Q: What does HSE06 give for Fe2RuZn3 [P4/mmm] (remark: doubtful: the cell isn't fully relaxed)?
A: The unit cell volume is 82.45 Å³ and the number of formula units Z is 1.

Q: What does r²SCAN give for Al6TiW [P4/mmm]?
A: The unit cell volume (8 atoms) is 121.3 Å³.

Task: estimate the r²SCAN result for CoLaN [P42/mmc].
Answer: unit cell volume 99.78 Å³ and number of atoms in the cell 6

Q: What does rev-vdW-DF2 give for TaNb2WSe8 [Imm2]?
A: The unit cell volume (Z = 2) is 510.4 Å³.

Q: What does CHGNet 0.3.0+D3(BJ) (machine-learned potential) give for t-HfO2?
A: The unit cell volume is 66.86 Å³ and the number of atoms in the cell is 6.

Task: estimate the HSE06 result for Ba3Nb4O15Sr2 [P3m1].
Answer: unit cell volume 333.4 Å³ and number of atoms in the cell 24

Q: What does PBEsol+D3 give for AgNaO2 [C2/m]?
A: The unit cell volume is 101.2 Å³ and the number of atoms in the cell is 8.

Task: estimate the GFN1-xTB (tight binding) result for ordered Ga0.5Al0.5P [P3m1].
Answer: unit cell volume 175.6 Å³ and number of atoms in the cell 8

Q: What does SCAN+rVV10 give for ordered Mg0.5Zn0.5O [P-3m1]?
A: The unit cell volume (12 atoms) is 112.7 Å³.

Q: What does r²SCAN+rVV10 give for ordered GaTe0.25Se0.75 [P63mc]?
A: The unit cell volume (16 atoms) is 415.2 Å³.

Q: What does MS1 give for Rh4Ta3Ti [I4/mmm]?
A: The unit cell volume is 244.5 Å³, the number of atoms in the cell is 16 and the volume per atom is 15.28 Å³.

Q: What does HSE06 give for As2LaZn2 [P-3m1]?
A: The unit cell volume (5 atoms) is 110.8 Å³.

Task: estimate the r²SCAN result for Pd4Al3Ga3 [Pc].
Answer: unit cell volume 320.1 Å³ and number of formula units Z 2

Q: What does GGA-PBEsol give for rutile O2Sn?
A: The unit cell volume (6 atoms) is 73.44 Å³.

Q: What does GGA-PBEsol give for HfZrSe4 [I-4m2]?
A: The unit cell volume is 303.6 Å³ and the number of formula units Z is 2.

Task: estimate the PET-OMat-S (machine-learned potential) result for HgTe [P42/mnm].
Answer: unit cell volume 313.0 Å³ and number of atoms in the cell 8

Task: estimate the PBE+U result for Sr2Cu2CoO5 [C2].
Answer: unit cell volume (Z = 2) 258.4 Å³

Task: estimate the rVV10 result for MgGe3Zn2O6 [P3m1].
Answer: unit cell volume (Z = 1) 177.5 Å³

Q: What does MACE-MPA-0 (machine-learned potential) give for La4CuPdSn8 [Cm]?
A: The unit cell volume is 762.6 Å³, the number of formula units Z is 2 and the volume per atom is 27.24 Å³.

Task: estimate the r²SCAN result for Ge5MnSeTe6 [R3m].
Answer: unit cell volume (hexagonal axes, Z = 3) 1065 Å³

Task: estimate the GGA-PBEsol result for CdO4SnZn [Imma].
Answer: unit cell volume (Z = 4) 356.6 Å³ and volume per atom 12.73 Å³

Task: estimate the r²SCAN+rVV10 result for Co2GaPtSc4 [R-3m].
Answer: unit cell volume (hexagonal axes, 24 atoms) 404.8 Å³ and volume per atom 16.87 Å³

Q: What does r²SCAN give for Ca3InN3 [P21/c]?
A: The unit cell volume (28 atoms) is 464.5 Å³.

Task: estimate the r²SCAN+rVV10 result for AuSe2Sn3 [P-3m1].
Answer: unit cell volume 148.1 Å³, number of atoms in the cell 6 and volume per atom 24.68 Å³